With r²SCAN, we obtain for tetragonal TaTiMg (No. 129) a unit cell volume of 115.3 Å³ and a number of atoms in the cell of 6.
Calculations on hexagonal ZnMo$_2$N (No. 194) with MS0 yield a unit cell volume (Z = 2) of 99.72 Å³.
Calculations on tetragonal Hf₂SiPTe₂ (P4̄m2) with LDA yield a cell volume of 125.9 Å³ and a number of formula units Z of 1.
With PET-MAD-S 1.6 (machine-learned potential), we obtain for orthorhombic SnSiO$_4$ (No. 31) a volume of the conventional unit cell of 118.6 Å³ and a number of formula units Z of 2.
Calculations on orthorhombic MoTiGe$_2$Si$_2$ (No. 38) with AM05 yield a volume of the unit cell (12 atoms) of 171.6 Å³.
Calculations on cubic IrLaRa$_2$O$_6$ (No. 225) with r²SCAN yield a unit cell volume (Z = 4) of 648.4 Å³.
Calculations on tetragonal Cs$_2$GeI$_4$ (No. 139) with r2SCAN+rVV10 yield a cell volume V of 644.3 Å³ and a number of atoms in the cell of 14.
Calculations on tetragonal TiBrF$_3$ (No. 123) with r2SCAN+rVV10 yield a unit-cell volume (10 atoms) of 182.8 Å³ and a volume per atom of 18.28 Å³.
With PET-OMAD-S (machine-learned potential), we obtain for Na2GaH5 (P4/mmm) a conventional cell volume (8 atoms) of 96.30 Å³.
With PBEsol, we obtain for rhombohedral Cu$_2$O (No. 166) a unit-cell volume (hexagonal axes) of 363.8 Å³, a number of formula units Z of 6 and a volume per atom of 20.21 Å³.
Calculations on monoclinic TaZn$_4$PN$_6$ (No. 8) with MACE-MPA-0 (machine-learned potential) yield a conventional cell volume of 286.2 Å³ and a number of formula units Z of 2.
Calculations on rhombohedral AgLuPF (No. 160) with SevenNet-l3i5+D3(BJ) (machine-learned potential) yield a unit cell volume (hexagonal axes, 12 atoms) of 193.0 Å³.
Calculations on rhombohedral OsY$_2$I$_2$ (No. 166) with r2SCAN+rVV10 yield a unit cell volume (hexagonal axes) of 464.2 Å³ and a number of atoms in the cell of 15.
With r²SCAN, we obtain for La3Al2O7 (I4/mmm) a volume of the unit cell of 287.5 Å³ and a number of formula units Z of 2.
With MACE-MPA-0 (machine-learned potential), we obtain for rhombohedral GaHg$_2$AgY$_4$ (No. 166) a unit cell volume (hexagonal axes, Z = 3) of 594.4 Å³.
Calculations on tetragonal ZnLa$_2$Ba (No. 123) with r²SCAN yield a unit cell volume (Z = 1) of 152.2 Å³.